Computed values

Calculations on InSeI (indium selenoiodide) (space group P3m1) with r2SCAN+rVV10 yield a DOS effective mass md* of the conduction band of 1.7 m_0, an effective density of states in the conduction band at 300 K of 5.5e+19 per cm³, an E_CB2 − E_CB1 of 3.04 eV, a hole mass of 0.93 m_0, a hole density-of-states effective mass of 3.4 m_0 and a 300 K effective density of valence-band states NV of 1.6e+20 per cm³.
With r2SCAN+U, we obtain for Bi2CoTiO6 (space group R3) a DOS effective mass md* of the conduction band of 1.5 m_0, an effective density of states in the conduction band at 300 K of 4.5e+19 per cm³, a CB1–CB2 separation within the CBM spin channel of 0.07 eV, a hole mass of 4.2 m_0, a hole density-of-states effective mass of 8.1 m_0 and a 300 K effective density of valence-band states NV of 5.8e+20 per cm³.
Calculations on Ca3Al2Sb4 (space group Pnnm) with r2SCAN+rVV10 yield a DOS effective mass md* of the conduction band of 0.53 m_0, an effective density of states in the conduction band at 300 K of 9.7e+18 per cm³, an E_CB2 − E_CB1 of 0.05 eV, a hole mass of 0.23 m_0, a hole density-of-states effective mass of 0.27 m_0 and a 300 K effective density of valence-band states NV of 3.5e+18 per cm³.
Calculations on Co3Sb4O6F6 (space group R3) with r2SCAN+U yield a DOS effective mass md* of the conduction band of 0.94 m_0, an effective density of states in the conduction band at 300 K of 2.3e+19 per cm³, a CB1–CB2 separation within the CBM spin channel of 0.00 eV, a hole mass of 27 m_0, a hole density-of-states effective mass of 17 m_0 and a 300 K effective density of valence-band states NV of 1.8e+21 per cm³.
With r²SCAN, we obtain for Li2HfO3 (space group C2/c) a DOS effective mass md* of the conduction band of 0.86 m_0, an effective density of states in the conduction band at 300 K of 2e+19 per cm³, an E_CB2 − E_CB1 of 1.23 eV, a hole mass of 2.1 m_0, a hole density-of-states effective mass of 2.1 m_0 and a 300 K effective density of valence-band states NV of 7.8e+19 per cm³.
With r2SCAN+U, we obtain for V4O5F7 (space group P1) a DOS effective mass md* of the conduction band of 4.0 m_0, an effective density of states in the conduction band at 300 K of 2e+20 per cm³, a CB1–CB2 separation within the CBM spin channel of 0.26 eV, a hole mass of 13 m_0, a hole density-of-states effective mass of 16 m_0 and a 300 K effective density of valence-band states NV of 1.6e+21 per cm³.
With r²SCAN, we obtain for Sr3Ga3NbSi2O14 (SNGS) (space group P321) a DOS effective mass md* of the conduction band of 2.3 m_0, an effective density of states in the conduction band at 300 K of 9e+19 per cm³, an E_CB2 − E_CB1 of 0.40 eV, a hole mass of 5.8 m_0, a hole density-of-states effective mass of 12 m_0 and a 300 K effective density of valence-band states NV of 1.1e+21 per cm³.
Calculations on Cs2MnZrS4 (space group Fddd) with r2SCAN+rVV10 yield a DOS effective mass md* of the conduction band of 3.9 m_0, an effective density of states in the conduction band at 300 K of 1.9e+20 per cm³, a CB1–CB2 separation within the CBM spin channel of 0.00 eV, a hole mass of 3.7 m_0, a hole density-of-states effective mass of 7.5 m_0 and a 300 K effective density of valence-band states NV of 5.1e+20 per cm³.
With r2SCAN+rVV10, we obtain for BaSr2CaTe4 (space group P2/m) a DOS effective mass md* of the conduction band of 0.83 m_0, an effective density of states in the conduction band at 300 K of 1.9e+19 per cm³, an E_CB2 − E_CB1 of 0.00 eV, a hole mass of 0.66 m_0, a hole density-of-states effective mass of 0.94 m_0 and a 300 K effective density of valence-band states NV of 2.3e+19 per cm³.
With r2SCAN+rVV10, we obtain for InGa3Se4 (space group P63mc) a DOS effective mass md* of the conduction band of 0.14 m_0, an effective density of states in the conduction band at 300 K of 1.3e+18 per cm³, an E_CB2 − E_CB1 of 0.25 eV, a hole mass of 0.38 m_0, a hole density-of-states effective mass of 0.83 m_0 and a 300 K effective density of valence-band states NV of 1.9e+19 per cm³.
Calculations on Fe2V2O7 (space group C2/m) with r2SCAN+U yield a DOS effective mass md* of the conduction band of 6.8 m_0, an effective density of states in the conduction band at 300 K of 4.5e+20 per cm³, a CB1–CB2 separation within the CBM spin channel of 0.01 eV, a hole mass of 7.6 m_0, a hole density-of-states effective mass of 7.5 m_0 and a 300 K effective density of valence-band states NV of 5.2e+20 per cm³.
Calculations on CaHfO3 (calcium hafnate) (space group R-3c) with r²SCAN yield a DOS effective mass md* of the conduction band of 0.68 m_0, an effective density of states in the conduction band at 300 K of 1.4e+19 per cm³, an E_CB2 − E_CB1 of 0.21 eV, a hole mass of 1.0 m_0, a hole density-of-states effective mass of 0.93 m_0 and a 300 K effective density of valence-band states NV of 2.3e+19 per cm³.
Calculations on BaLa2Se4 (space group I-42d) with r2SCAN+rVV10 yield a DOS effective mass md* of the conduction band of 0.85 m_0, an effective density of states in the conduction band at 300 K of 2e+19 per cm³, an E_CB2 − E_CB1 of 0.00 eV, a hole mass of 1.0 m_0, a hole density-of-states effective mass of 3.0 m_0 and a 300 K effective density of valence-band states NV of 1.3e+20 per cm³.
With r2SCAN+rVV10, we obtain for SrPa2Se6 (space group P-31m) a DOS effective mass md* of the conduction band of 9.8 m_0, an effective density of states in the conduction band at 300 K of 7.7e+20 per cm³, an E_CB2 − E_CB1 of 0.01 eV, a hole mass of 1.7 m_0, a hole density-of-states effective mass of 3.6 m_0 and a 300 K effective density of valence-band states NV of 1.7e+20 per cm³.
Calculations on Na2ZnCl2F2 (space group C2/m) with r²SCAN yield a DOS effective mass md* of the conduction band of 0.45 m_0, an effective density of states in the conduction band at 300 K of 7.7e+18 per cm³, an E_CB2 − E_CB1 of 3.16 eV, a hole mass of 1.5 m_0, a hole density-of-states effective mass of 2.9 m_0 and a 300 K effective density of valence-band states NV of 1.2e+20 per cm³.
Calculations on CsRb5ZnFeO5 (space group Cm) with r2SCAN+U yield a DOS effective mass md* of the conduction band of 0.47 m_0, an effective density of states in the conduction band at 300 K of 8e+18 per cm³, a CB1–CB2 separation within the CBM spin channel of 0.80 eV, a hole density-of-states effective mass of 18 m_0, a 300 K effective density of valence-band states NV of 2e+21 per cm³ and an energy separation to the next valence band of the same spin of 0.03 eV.